Computed values

DFT (r2SCAN) gives PuTaO4 [P2/c] a magnetic moment of 0.00 μB per formula unit.
r2SCAN+D4 predicts that epsilon-MoO3 has a magnetic moment of 0.00 μB per formula unit.
DFT (r2SCAN) gives Ti2Fe2Co2SnGe [P-4m2] a magnetic moment of 0.00 μB per formula unit.
r2SCAN+rVV10 predicts that Rb4CrSe4 [P42/nmc] has a magnetic moment of 2.00 μB per formula unit.